First-principles data

When Hf2TiNbN4 (space group I-4m2) is calculated with r²SCAN, the unit cell volume (16 atoms) is 174.8 Å³.